formula	symmetry	system	method	remark	result
CuNi2IrO6	R3	at 600 K	r2SCAN+U	metallic, and in good metals electrons carry most of the heat; the lattice part leaves out scattering by electrons, so may be too high	lattice thermal conductivity κ_L in the a direction 4.2 W m-1 K-1; κ_L,b 4.2 W m-1 K-1; LTC along the c-axis 4.2 W m-1 K-1
Sc₂TeS₂	Immm	-	HSE06+D3	-	calculated band gap E_g 1.4 eV
MgZrRh	P4/nmm	-	GGA-PBEsol	-	cell volume per atom 18 Å³/atom
Zn₄Se₃S	R3m	-	r²SCAN	-	largest thickness-shear coupling k² 0.0 %; maximum e_31,f of a clamped film 0.03 C/m2; highest figure of merit for piezoelectric energy harvesting 0 GPa
SiBAsO6	P21	(100) surface, against: CdTe	HSE06, as a correction to r2SCAN+rVV10	-	surface ionisation potential at the HSE06 level 11.07 eV; depth of the HSE06 conduction band minimum below the vacuum level 4.31 eV
MnF₅	Pnma	-	r2SCAN+U+rVV10	-	average electron effective mass 4.80 m_e
CaHfZn	P4/nmm	-	r²SCAN	-	energy above the ground-state hull 67 meV atom⁻¹; cohesion energy 3.43 eV/atom; density 6.54 g/cm³; formation energy with SOC -0.121 eV/atom
Sn₂ClF₃	P2₁3	-	r²SCAN	-	rigidity modulus 8.9 GPa; E 23.4 GPa; Poisson's ratio 0.31; density 4.57 g/cm³; hydrostatic bulk modulus 21.1 GPa; universal anisotropy index A^U 0.16
Sr₂Mn(BO₃)₂	C2/m	-	r2SCAN+U	-	principal component of the electric field gradient at the strontium site 4.40 ×10²¹ V/m²; asymmetry parameter of the electric field gradient at Sr 0.01; magnitude of the Sr quadrupole coupling constant 32.4 MHz; frequency of the uppermost Sr NQR line 5.41 MHz; principal component of the electric field gradient at the manganese site 3.11 ×10²¹ V/m²; asymmetry parameter of the electric field gradient at Mn 0.99
MoCrB₃	Cmcm	-	r²SCAN	-	magnitude of the Cr quadrupole coupling constant 8.86 MHz; frequency of the uppermost Cr NQR line 4.68 MHz
VAlB4	Immm	-	r²SCAN	-	T_N 155 K; magnetic transition temperature (MFA) 208 K; Curie–Weiss temperature -129 K; bandwidth of spin-wave excitations 203 meV
Ba₂CrO₄	P2₁/c	(001) surface, Ba termination above O, pattern: 2 of 2 that end so, from the bulk band edges	r2SCAN+U	-	E_vac − E_CBM 0.4 eV
Ga₅AlN₆	Cmmm	+2% (001) biaxial strain	MS-B86bl	-	strain energy E_s 8.308 meV atom⁻¹; average in-plane stress (tensile positive) 6.208 GPa
Ag2Cu2TiS4	I-42m	electrons	HSE06 + SOC	-	thermopower at 600 K for a doping level of 1e+18 cm⁻³ -724 μV K⁻¹; thermopower at 600 K for a doping level of 1e+19 cm⁻³ -526 μV K⁻¹; thermopower at 600 K for a doping level of 1e+20 cm⁻³ -331 μV K⁻¹; thermopower at 600 K for a doping level of 1e+21 cm⁻³ -156 μV K⁻¹
Ag4SiTe5	I4	-	r2SCAN+rVV10	-	cell volume per atom 24 Å³/atom
Cd(SH)Br	Pmn2₁	-	r2SCAN+rVV10	-	cell volume per atom 21 Å³/atom
Cd₂Ag₃	Immm	-4.5% uniaxial strain parallel to [001]	GGA-PBEsol	-	lowest optical-branch frequency at the BZ center (negative for an imaginary mode) 43.38 1/cm
PaO(PO₄)	C2/c	-	r²SCAN	-	ΔE_f -3.2 eV/atom
In2O(PO4)	P-1	-	r²SCAN	-	single-crystal elastic constant C24 13.5 GPa; single-crystal elastic constant C25 -0.2 GPa; single-crystal elastic constant C26 -5.2 GPa; single-crystal elastic constant C34 17.7 GPa; single-crystal elastic constant C35 0.0 GPa; single-crystal elastic constant C36 11.5 GPa
Rb₃HoEr₂O₆	C2/m	-	HSE	4f levels left out	calculated band gap E_g 5.1 eV
Li2TeCl6	P-31m	-	HSE06+D3	-	calculated band gap E_g 3.6 eV
NH₄BPO₄F	P2₁3	(110) surface, 2 H (out of 3 H) termination above half a layer of N₂O₂, H, H (out of 3 H) and H, from the bulk band edges	HSE	-	surface ionization energy 8.4 eV
manganotantalite (MnTa₂O₆)	-	-	r2SCAN+U	-	n-type DOS effective mass 5.8 m_e; effective density of states in the conduction band at 300 K 3.5e+20 cm^-3; separation between the lowest conduction band and the next one of the same spin 0.00 eV; hole effective mass 6.4 m_e; valence band DOS mass 11 m_e; effective density of states in the valence band at 300 K 9.3e+20 cm^-3
KAg₃ZrSe₂S₂	Cmm2	+3% (001) biaxial strain	r2SCAN0	-	calculated smallest valence-to-conduction band gap at the same k-point 3.811 eV